First-principles data

Q: What does HSE06 with spin–orbit coupling give for wurtzite-stannite Cu2ZnGeS4 in Pmn21?
A: The thermopower S (undoped, T = 900 K) is -553 uV/K.

Q: What does HSE06 with spin–orbit coupling give for BaSn in #63?
A: The intrinsic a-axis thermopower at room temperature is 5 uV/K, the intrinsic a-axis thermopower at 600 K is 15 uV/K, the intrinsic a-axis thermopower at 900 K is 25 uV/K, the Seebeck tensor component S_bb at room temperature without doping is -48 uV/K, the Seebeck tensor component S_bb at 600 K without doping is -96 uV/K and the Seebeck tensor component S_bb at 900 K without doping is -132 uV/K.

Q: What does r2SCAN with spin–orbit coupling give for As₂Cu₃K₃ in #166 (remark: The undoped crystal's own electrons and holes change the coefficient by 10 μV/K or more up to 10¹⁸ per cm³ at 900 K, and the second set's often at heavier doping and lower temperature too. Those values hang on the gap, and on giving electrons and holes the same relaxation time. r2SCAN usually makes a gap too narrow. HSE06 gives these bands a gap of 2.04 eV)?
A: The intrinsic a-axis thermopower at 900 K is -654 uV/K and the intrinsic Seebeck coefficient along the c axis at 900 K is -454 uV/K.

Task: estimate the HSE06 with spin–orbit coupling result for Ca₂NSbSr in #123.
Answer: thermopower S (undoped, T = 900 K) -57 uV/K

Task: estimate the HSE06 with spin–orbit coupling result for Ga₃Ta in #139.
Answer: thermopower S (undoped, T = 300 K) -10 uV/K, thermopower S (undoped, T = 600 K) -14 uV/K and thermopower S (undoped, T = 900 K) -17 uV/K

Q: What does r2SCAN with spin–orbit coupling give for Cd2SeS in I-42d?
A: The thermopower S (undoped, T = 900 K) is -500 uV/K.

Q: What does r2SCAN with spin–orbit coupling give for Pb3SnTe4 in P4/mmm (remark: The undoped crystal's own electrons and holes change the coefficient by 10 μV/K or more up to 10¹⁹ per cm³ at 300 K, up to 10¹⁹ at 600 K and up to 10²⁰ at 900 K, and the second set's often at heavier doping and lower temperature too. Those values, of which some even have their sign reversed, hang on the gap, and on giving electrons and holes the same relaxation time. r2SCAN usually makes a gap too narrow. HSE06 gives these bands a gap of 0.06 eV)?
A: The thermopower S (undoped, T = 300 K) is -16 uV/K, the thermopower S (undoped, T = 600 K) is -12 uV/K and the thermopower S (undoped, T = 900 K) is -11 uV/K.

Q: What does HSE06 with spin–orbit coupling give for Zr2Ni2InSb in I-42d?
A: The intrinsic a-axis thermopower at room temperature is -365 uV/K, the intrinsic a-axis thermopower at 600 K is -179 uV/K, the intrinsic a-axis thermopower at 900 K is -143 uV/K, the intrinsic Seebeck coefficient along the c axis at room temperature is -448 uV/K, the intrinsic Seebeck coefficient along the c axis at 600 K is -357 uV/K and the intrinsic Seebeck coefficient along the c axis at 900 K is -294 uV/K.

Task: estimate the r2SCAN with spin–orbit coupling result for ordered BeSnAs₀.₅P₁.₅ in #5 (remark: The undoped crystal's own electrons and holes change the coefficient by 10 μV/K or more up to 10¹⁸ per cm³ at 900 K, and the second set's often at heavier doping and lower temperature too. Those values hang on the gap, and on giving electrons and holes the same relaxation time. r2SCAN usually makes a gap too narrow. HSE06 gives these bands a gap of 1.44 eV).
Answer: Seebeck coefficient along the most conductive principal axis at 600 K without doping 48 uV/K, Seebeck coefficient along the most conductive principal axis at 900 K without doping 8 uV/K, zero-doping Seebeck coefficient at 600 K in the second most conductive principal direction -202 uV/K, zero-doping Seebeck coefficient at 900 K in the second most conductive principal direction -119 uV/K, zero-doping Seebeck coefficient at 600 K in the third most conductive principal direction 376 uV/K and zero-doping Seebeck coefficient at 900 K in the third most conductive principal direction 355 uV/K

Task: estimate the r2SCAN with spin–orbit coupling result for rock-salt SbSc in #225 (remark: The undoped crystal's own electrons and holes change the coefficient by 10 μV/K or more up to 10²¹ per cm³ at 300 K, up to 10²¹ at 600 K and up to 10²¹ at 900 K, and the second set's often at heavier doping and lower temperature too. Those values, of which some even have their sign reversed, hang on the overlap, and on giving electrons and holes the same relaxation time. r2SCAN can close a real gap. HSE06 gives these bands no gap).
Answer: thermopower S (undoped, T = 300 K) -5 uV/K, thermopower S (undoped, T = 600 K) -10 uV/K and thermopower S (undoped, T = 900 K) -14 uV/K

Q: What does r2SCAN with spin–orbit coupling give for ordered Mg₀.₂Hg₀.₄Cd₀.₄Te in #119 (remark: The undoped crystal's own electrons and holes change the coefficient by 10 μV/K or more up to 10¹⁸ per cm³ at 600 K and up to 10¹⁹ at 900 K, and the second set's often at heavier doping and lower temperature too. Those values, of which some even have their sign reversed, hang on the gap, and on giving electrons and holes the same relaxation time. r2SCAN usually makes a gap too narrow. HSE06 gives these bands a gap of 0.77 eV)?
A: The thermopower S (undoped, T = 300 K) is -619 uV/K, the thermopower S (undoped, T = 600 K) is -312 uV/K and the thermopower S (undoped, T = 900 K) is -209 uV/K.

Task: estimate the HSE06 with spin–orbit coupling result for ottemannite S₃Sn₂.
Answer: thermopower S (undoped, T = 600 K) -233 uV/K and thermopower S (undoped, T = 900 K) -166 uV/K